Computed values

- carbon dioxide phase III, under 4 GPa pressure: rev-vdW-DF2 mean electron effective mass 1.30 m_e
- K2LaNpS4 (P2/m): r²SCAN+rVV10 mean electron effective mass 0.77 m_e
- YHSSe (P21/m): DFT-LDA mean electron effective mass 0.97 m_e
- CaMg2MnSe4 (I4/mmm, No. 139): r2SCAN meta-GGA mean electron effective mass 0.31 m_e
- ZnSb4(NH3)6S7 (P-1): r²SCAN+rVV10 mean electron effective mass 0.81 m_e
- Hg11Ga4P4Cl16 (C2/m, No. 12): r²SCAN+rVV10 mean electron effective mass 0.59 m_e
- ordered Mg0.75Zn0.25Cl2 (R-3m, No. 166): r²SCAN+rVV10 mean electron effective mass 0.52 m_e
- C4H10ClNO (P-1, No. 2): r²SCAN+rVV10 mean electron effective mass 1.40 m_e
- Na4SnTe4 (P212121, No. 19): r²SCAN+rVV10 mean electron effective mass 1.00 m_e
- SmTbO2Se (P3m1, No. 156): r2SCAN meta-GGA mean electron effective mass 0.63 m_e
- Mg3Zn3S5Se (P1, No. 1): DFT (PBEsol) mean electron effective mass 0.20 m_e
- potassium metathiosilicate (K2SiS3) (C2/m, No. 12): r²SCAN+rVV10 mean electron effective mass 0.87 m_e
- Na5CuO2Te (P4/mmm, No. 123), strained +2.4% in shear between [100] and [001]: HSE06 hybrid DFT mean electron effective mass 0.53 m_e
- Cs2MoI2Cl4 (I4/mmm, No. 139): r²SCAN+U+rVV10 mean electron effective mass 6.10 m_e
- orthorhombic potassium metaaluminate, (001) plane strained biaxially by +1.6%: r²SCAN+rVV10 mean electron effective mass 0.43 m_e
- Sr2ThH8 (Immm, No. 71): r2SCAN meta-GGA mean electron effective mass 0.87 m_e
- LiPN2 (I-42d, No. 122): DFT (PBEsol) mean electron effective mass 0.44 m_e
- Ba3MgSi2O8 (P-3, No. 147): r2SCAN meta-GGA mean electron effective mass 1.10 m_e
- Mg2Si3O8 (C2/m, No. 12): r2SCAN meta-GGA mean electron effective mass 0.41 m_e
- TlNiGaF6 (P312, No. 149): HSE06 hybrid DFT mean electron effective mass 2.97 m_e
- ordered ZnS0.5Se0.5 (Cm, No. 8), under uniaxial strain of +1% in the [100] direction: MS2 mean electron effective mass 0.16 m_e
- TlBaSCl (R3m, No. 160): r²SCAN+rVV10 mean electron effective mass 0.43 m_e
- Ca2MnTaO6 (P21/m, No. 11): r²SCAN+U mean electron effective mass 1.90 m_e
- argentous fluoride (AgF) (Pm-3m, No. 221): HSE06 with spin–orbit coupling mean electron effective mass 0.36 m_e